Computed values

According to DFT-r2SCAN, LaMn₂B₆ (Immm, No. 71) has a C44 of 210 GPa, a C55 of 176 GPa and a C66 of 187 GPa.
According to DFT-r2SCAN, Nb₂Os₃Sn₂ (R3m, No. 160) (remark: without LO-TO splitting) has a maximum zone-center phonon frequency (no LO-TO splitting) of 225 cm-1.
According to DFT-HSE06, CsRb₂SeF (Pna2₁, No. 33) has a calculated minimum direct band gap of 2.92 eV and a calculated band gap with SOC of 2.83 eV.
According to r2SCAN with HSE06 band edges, Si on Al's site in Ga3AlO6 (P-1) (in the growth that favours it most) has an energy of formation for net charge +1 with the electron chemical potential at the VBM of -2.27 eV and an energy of formation for net charge 0 with the electron chemical potential at the VBM of 2.32 eV.
At the DFT-r2SCAN level, CaCu2O3 (Pmmn) shows a C44 of 20.6 GPa, a C55 of 23.4 GPa and a C66 of 85.9 GPa.
At the DFT-r2SCAN level, WMnCo (Imma) shows an electronic density of states at the Fermi level N(E_F) of 0.57 per eV per atom.
At the r2SCAN+rVV10 level, La₆SiP₂S₃ (C2/m, No. 12) shows a mean net atomic charge of La from Bader analysis of 1.64 e, a mean net atomic charge of Si from Bader analysis of -1.85 e, a mean net atomic charge of P from Bader analysis of -1.80 e and a mean net atomic charge of S from Bader analysis of -1.46 e.
According to DFT-r2SCAN, La₂Rh₂Sn (C2/c, No. 15) has a C46 of 3.3 GPa.
At the r2SCAN+rVV10 level, PbSn₃Te₄ (Pm3̄m, No. 221) shows an electron occupation of the 5s subshell per tellurium atom of 1.8, a tellurium 5s band centre (filled states only, valence band top at zero) of -11.77 eV, an electron occupation of the 5p subshell per tellurium atom of 4.3 and a tellurium 5p band centre (filled states only, valence band top at zero) of -3.21 eV.
At the r2SCAN+rVV10 level, LiAg₅Br₆ (P3m1, No. 156) shows an energy above the ground-state hull of 79 meV atom⁻¹, an E_coh of 2.77 eV per atom and a crystallographic density D_x of 5.24 g/cc.
At the DFT-r2SCAN level, substitutional In on the Ga site in V₆CrGa (Pm3̄, No. 200) (site fraction 1/4) shows a substitution energy E_sub of 1.57 eV.
At the DFT-r2SCAN level, Ti₂Ni₂GaSb (I4̄2d, No. 122) shows a Ti c-axis RMS displacement at 298 K of 0.066 Å, an rms vibrational amplitude of titanium in a direction perpendicular to c at 298 K of 0.067 Å, a Ni c-axis RMS displacement at 298 K of 0.066 Å, an rms vibrational amplitude of nickel in a direction perpendicular to c at 298 K of 0.065 Å, a Ga c-axis RMS displacement at 298 K of 0.068 Å and an rms vibrational amplitude of gallium in a direction perpendicular to c at 298 K of 0.071 Å.
According to DFT-r2SCAN, Ba₂IrZn₃Sn₄ (P4̄m2, No. 115) has a volume-normalized absorption cross section of a small nanosphere in water (400–700 nm) of 20 μm²/μm³ and a volume-normalized absorption cross section of a small nanosphere in water (700–1350 nm) of 6.1 μm²/μm³.
According to a learned potential, amorphous germanium-arsenic-antimony-sulfur (6 at.% Ge, 21 at.% As, 13 at.% Sb and 60 at.% S) has a dens. of 3.265 g/cc, an atomic density (N) of 35.645 atoms/nm³ and an average coordination number of 2.476.
According to r2SCAN+rVV10, CaCeBi (I4/mmm, No. 139) has a cerium site moment of 1.39 Bohr magnetons.
According to r2SCAN with HSE06 band edges, substitutional Ag on the Cu site in Cu₂O (Pn3̄m, No. 224) (growth conditions most conducive to defect formation) has an energy of formation for net charge 0 with the electron chemical potential at the VBM of 0.52 eV.